Within DFT-r2SCAN, MoNi₂Rh₆ in C2/m is found to have a magnetisation μ_0M of 0.14 T and a spin polarisation at the Fermi level of -3 %.

Sr₂OTe in P4/nmm (under 8 GPa pressure) was studied in GW (G0W0@PBEsol), where its calculated minimum direct energy gap equals 2.755 eV and its median optical excitation energy equals 7.185 eV.

Sc₈GaC₄ in I4/m was studied in DFT-r2SCAN, where its shortest Sc–C distance equals 2.27 angstrom and its shortest Sc–Ga distance equals 3.21 angstrom.

LaYO₂ in R-3m was studied in r²SCAN + spin-orbit coupling (remark: The undoped crystal's own electrons and holes change the coefficient by 10 μV/K or more up to 10²⁰ per cm³ at 300 K, up to 10²¹ at 600 K and up to 10²¹ at 900 K, and the second set's often at heavier doping and lower temperature too. Those values, of which some even have their sign reversed, hang on the overlap, and on giving electrons and holes the same relaxation time. r2SCAN can close a real gap. HSE06 gives these bands no gap), where its Seebeck coefficient along a at zero doping and T = 300 K equals -13 μV K⁻¹, its Seebeck coefficient along a at zero doping and T = 600 K equals -15 μV K⁻¹, its Seebeck coefficient along a at zero doping and T = 900 K equals -12 μV K⁻¹, its S_c (undoped, 300 K) equals -19 μV K⁻¹, its S_c (undoped, 600 K) equals -46 μV K⁻¹ and its S_c (undoped, 900 K) equals -61 μV K⁻¹.

Within DFT-r2SCAN, Be₂As₂O₇ in P-1 is found to have a magnetic moment of 0.00 Bohr magnetons per atom.

Within r²SCAN+rVV10, CsCrP₂Se₂S₅ in C2 is found to have a hole effective mass at 4 degrees from the direction perpendicular to the bc plane of 4.3 m0, a hole effective mass at 4° from the c axis of 5.5 m0 and a m_h* along b of 21 m0.

Within DFT-r2SCAN, ordered AlP₀.₄As₀.₄Sb₀.₂ in I-4m2 (remark: doubtful: two programs disagree under PBEsol) is found to have a unit-cell parameter c of 28.41 angstrom.

Within PBEsol+DMFT, Sc2MnPt9 in I4/mmm (remark: not the ground state) is found to have a largest long-lived d-shell local moment in the paramagnetic state of 3.857 μB and a largest instantaneous d-shell moment m_inst of 3.962 μB.

BaPtAl₉ in P6₃/mmc was studied in DFT-r2SCAN (remark: metallic, and in good metals electrons carry most of the heat), where its Pugh ratio (K/G) equals 1.82, its longitudinal wave speed c_L equals 5.45 km s⁻¹, its S-wave velocity V_S equals 3.07 km s⁻¹, its average acoustic velocity equals 3.42 km s⁻¹, its Debye temperature θ_D equals 380 K and its lower limit of lattice thermal conductivity equals 0.90 W m⁻¹ K⁻¹.

Within r²SCAN with HSE06 band edges, a selenium monovacancy (VSe) in Y₂Hf₂O₅Se₂ in I4/mmm (remark: further charges may be stable) is found to have a (2+/+) double donor level above the valence band of 1.48 eV, a (2+/+) double donor level below the conduction band of 1.62 eV, a (+/0) donor level above the valence band of 2.11 eV and a (+/0) donor level below the conduction band of 0.99 eV.

La₃Pt₄As₂ in C2/m was studied in DFT-r2SCAN, where its C46 equals -1.8 GPa.

Pm-3m TiTc(100) on P213 RuGe(100) was studied in r²SCAN+rVV10, where its d_min (film–substrate) equals 2.34 angstrom and its interface dipole barrier equals -0.33 eV.

Within DFT-r2SCAN, V₅MnRu₄ in P4/mmm is found to have a magnetisation μ_0M of 0.23 T and a spin polarisation at the Fermi level of 58 %.

Ca₈N₄S in F-43m was studied in DFT-r2SCAN, where its number of electrons per f.u. not assigned to any atom equals 0.95.

YTaB₄ in P6/mmm was studied in DFT-r2SCAN, where its electron-phonon resistivity at 300 K equals 8.2 μΩ-cm.

Within DFT-r2SCAN, Gd2HfO5 in Pnma is found to have a shear modulus of 63.8 GPa, a Young's modulus of elasticity of 164 GPa, a Poisson coefficient of 0.29, a theoretical density of 8.09 g/cm^3, a B of 129 GPa and a universal anisotropy factor A_U of 0.22.

Holes in BaGeTeO₆ in P-6c2 was studied in HSE06 + spin-orbit coupling, where its maximum power factor divided by relaxation time at 300 K equals 14 ×10¹⁰ W/(m K² s), its maximum power factor divided by relaxation time at 600 K equals 22 ×10¹⁰ W/(m K² s) and its maximum power factor divided by relaxation time at 900 K equals 23 ×10¹⁰ W/(m K² s).

Within DFT-r2SCAN, YAlO₃ in R-3c (+1.2% isotropic strain within the (0001) plane) is found to have a calculated bandgap energy of 5.56 eV.

Within DFT-HSE06, 2H-TaS₂ is found to have a hole effective mass along the heaviest direction of 5.8 m0, a m*_DOS,h of 3.1 m0 and an effective valence band density of states (300 K) of 1.3e+20 cm⁻³.

Within DFT-r2SCAN, Ca₂Mg₃Ga₂ in C2/m is found to have a CIELAB lightness L* of 86, a CIELAB a* of -1, a b* coordinate in CIELAB colour space of 4 and a colour coordinate C* (CIELAB) of 5.

Within r²SCAN + spin-orbit coupling, Ba₄Zn₃F₁₄ in P-62m is found to have a r2SCAN band gap with spin-orbit coupling of 5.70 eV.

VCrAs₄ in Cm was studied in DFT-r2SCAN, where its calculated bandgap energy equals 0.00 eV.

Within strained cells' levels (r²SCAN, without spin-orbit coupling), Zn₂OSe in I-42d is found to have a deformation potential E_def of the valence band of 1.4 eV.

Carbon at the phosphorus position (CP) in ordered Mg₀.₅Hg₀.₅SiP₂ in I-4 was studied in r²SCAN with HSE06 band edges (remark: further charges may be stable), where its (+/-) transition level above the valence band equals 0.48 eV and its (+/-) transition level below the conduction band equals 1.72 eV.